Calculated properties

Q: What does r2SCAN+rVV10 give for the cesium sodium lead iodide CsNaPb<sub>2</sub>I<sub>6</sub> (space group R3, No. 146)?
A: The nearest neighbours (Pb–I) is 3.16 Å, the nearest neighbours (Na–I) is 3.27 Å and the nearest neighbours (Cs–I) is 3.69 Å.

Task: estimate the r2SCAN result for the mercury beryllium sulfide HgBeS<sub>2</sub> (space group I-42d, No. 122) (remark: signs depend on the cell's orientation).
Answer: electrons' part of the Pockels coefficient (r63) -2.24 pm/V and electrons' part of the Pockels coefficient (r41) -2.53 pm/V